formula & space group & case & method & remark & result \\
\hline
Ba$_{2}$YGaS$_{5}$ & No. 2 & holes & r²SCAN + spin-orbit coupling & - & Seebeck coefficient at 300 K and a carrier concentration of 1e+18 cm⁻³ 515 μV K⁻¹; Seebeck coefficient at 300 K and a carrier concentration of 1e+19 cm⁻³ 319 μV K⁻¹; Seebeck coefficient at 300 K and a carrier concentration of 1e+20 cm⁻³ 144 μV K⁻¹; Seebeck coefficient at 300 K and a carrier concentration of 1e+21 cm⁻³ 47 μV K⁻¹ \\
BeGeAs$_{2}$ & No. 122 & conduction electrons & HSE06 + spin-orbit coupling & - & Seebeck coefficient at 300 K and a carrier concentration of 1e+18 cm⁻³ -418 μV K⁻¹; Seebeck coefficient at 300 K and a carrier concentration of 1e+19 cm⁻³ -228 μV K⁻¹; Seebeck coefficient at 300 K and a carrier concentration of 1e+20 cm⁻³ -87 μV K⁻¹; Seebeck coefficient at 300 K and a carrier concentration of 1e+21 cm⁻³ -45 μV K⁻¹ \\
ordered Hg$_{0.5}$Zn$_{0.5}$S & No. 31 & conduction electrons & HSE06 + spin-orbit coupling & - & Seebeck coefficient at 300 K and a carrier concentration of 1e+18 cm⁻³ -250 μV K⁻¹; Seebeck coefficient at 300 K and a carrier concentration of 1e+19 cm⁻³ -92 μV K⁻¹; Seebeck coefficient at 300 K and a carrier concentration of 1e+20 cm⁻³ -25 μV K⁻¹ \\
full-Heusler Ba$_{2}$AuSb & - & holes & HSE06 + spin-orbit coupling & - & Seebeck coefficient at 300 K and a carrier concentration of 1e+18 cm⁻³ 520 μV K⁻¹; Seebeck coefficient at 300 K and a carrier concentration of 1e+19 cm⁻³ 323 μV K⁻¹; Seebeck coefficient at 300 K and a carrier concentration of 1e+20 cm⁻³ 142 μV K⁻¹; Seebeck coefficient at 300 K and a carrier concentration of 1e+21 cm⁻³ 59 μV K⁻¹ \\
Sr$_{2}$TiSnO$_{6}$ & No. 12 & conduction electrons & HSE06 + spin-orbit coupling & - & Seebeck coefficient at 300 K and a carrier concentration of 1e+18 cm⁻³ -432 μV K⁻¹; Seebeck coefficient at 300 K and a carrier concentration of 1e+19 cm⁻³ -234 μV K⁻¹ \\
orthorhombic antiperovskite Ca$_{3}$SiO & No. 62 & holes & r²SCAN + spin-orbit coupling & The undoped crystal's own electrons and holes change the coefficient by 10 μV/K or more up to 10¹⁸ per cm³ at 600 K and up to 10¹⁹ at 900 K, and the second set's often at heavier doping and lower temperature too. Those values hang on the gap, and on giving electrons and holes the same relaxation time. r2SCAN usually makes a gap too narrow. HSE06 gives these bands a gap of 0.62 eV & Seebeck coefficient at 300 K and a carrier concentration of 1e+18 cm⁻³ 393 μV K⁻¹; Seebeck coefficient at 300 K and a carrier concentration of 1e+19 cm⁻³ 210 μV K⁻¹; Seebeck coefficient at 300 K and a carrier concentration of 1e+20 cm⁻³ 72 μV K⁻¹; Seebeck coefficient at 300 K and a carrier concentration of 1e+21 cm⁻³ 23 μV K⁻¹ \\
1T-zirconium ditelluride & No. 164 & holes & r²SCAN + spin-orbit coupling & The undoped crystal's own electrons and holes change the coefficient by 10 μV/K or more up to 10²⁰ per cm³ at 300 K, up to 10²¹ at 600 K and up to 10²¹ at 900 K, and the second set's often at heavier doping and lower temperature too. Those values, of which some even have their sign reversed, hang on the overlap, and on giving electrons and holes the same relaxation time. r2SCAN can close a real gap. HSE06 gives these bands no gap & Seebeck coefficient at 300 K and a carrier concentration of 1e+18 cm⁻³ -16 μV K⁻¹; Seebeck coefficient at 300 K and a carrier concentration of 1e+19 cm⁻³ -16 μV K⁻¹; Seebeck coefficient at 300 K and a carrier concentration of 1e+20 cm⁻³ -15 μV K⁻¹; Seebeck coefficient at 300 K and a carrier concentration of 1e+21 cm⁻³ 9 μV K⁻¹ \\
SrYAgSe$_{2}$S & No. 63 & holes & HSE06 + spin-orbit coupling & - & Seebeck coefficient at 300 K and a carrier concentration of 1e+18 cm⁻³ 475 μV K⁻¹; Seebeck coefficient at 300 K and a carrier concentration of 1e+19 cm⁻³ 285 μV K⁻¹; Seebeck coefficient at 300 K and a carrier concentration of 1e+20 cm⁻³ 131 μV K⁻¹; Seebeck coefficient at 300 K and a carrier concentration of 1e+21 cm⁻³ 45 μV K⁻¹ \\
AgAuAl$_{2}$O$_{4}$ & No. 187 & holes & r²SCAN + spin-orbit coupling & The undoped crystal's own electrons and holes change the coefficient by 10 μV/K or more up to 10¹⁸ per cm³ at 600 K and up to 10¹⁹ at 900 K, and the second set's often at heavier doping and lower temperature too. Those values hang on the gap, and on giving electrons and holes the same relaxation time. r2SCAN usually makes a gap too narrow. HSE06 gives these bands a gap of 1.36 eV & Seebeck coefficient at 300 K and a carrier concentration of 1e+18 cm⁻³ 628 μV K⁻¹; Seebeck coefficient at 300 K and a carrier concentration of 1e+19 cm⁻³ 430 μV K⁻¹; Seebeck coefficient at 300 K and a carrier concentration of 1e+20 cm⁻³ 237 μV K⁻¹; Seebeck coefficient at 300 K and a carrier concentration of 1e+21 cm⁻³ 76 μV K⁻¹ \\
ordered CdTe$_{0.5}$S$_{0.5}$ & No. 122 & holes & r²SCAN + spin-orbit coupling & - & Seebeck coefficient at 300 K and a carrier concentration of 1e+18 cm⁻³ 445 μV K⁻¹; Seebeck coefficient at 300 K and a carrier concentration of 1e+19 cm⁻³ 261 μV K⁻¹; Seebeck coefficient at 300 K and a carrier concentration of 1e+20 cm⁻³ 131 μV K⁻¹; Seebeck coefficient at 300 K and a carrier concentration of 1e+21 cm⁻³ 47 μV K⁻¹ \\
PbZrO3 & Amm2 & holes & HSE06 + spin-orbit coupling & - & Seebeck coefficient at 300 K and a carrier concentration of 1e+18 cm⁻³ 442 μV K⁻¹; Seebeck coefficient at 300 K and a carrier concentration of 1e+19 cm⁻³ 247 μV K⁻¹; Seebeck coefficient at 300 K and a carrier concentration of 1e+20 cm⁻³ 88 μV K⁻¹; Seebeck coefficient at 300 K and a carrier concentration of 1e+21 cm⁻³ 53 μV K⁻¹ \\
AgRhGeS$_{4}$ & No. 74 & conduction electrons & r²SCAN + spin-orbit coupling & The undoped crystal's own electrons and holes change the coefficient by 10 μV/K or more up to 10¹⁸ per cm³ at 900 K, and the second set's often at heavier doping and lower temperature too. Those values hang on the gap, and on giving electrons and holes the same relaxation time. r2SCAN usually makes a gap too narrow. HSE06 gives these bands a gap of 1.52 eV & Seebeck coefficient at 300 K and a carrier concentration of 1e+18 cm⁻³ -461 μV K⁻¹; Seebeck coefficient at 300 K and a carrier concentration of 1e+19 cm⁻³ -277 μV K⁻¹; Seebeck coefficient at 300 K and a carrier concentration of 1e+20 cm⁻³ -152 μV K⁻¹; Seebeck coefficient at 300 K and a carrier concentration of 1e+21 cm⁻³ -58 μV K⁻¹ \\